Calculated properties

According to r²SCAN, NbNi₁₄Sn (P4/mmm, tetragonal) has a net spin moment (with spin-orbit coupling) of 6.12 μB per formula unit.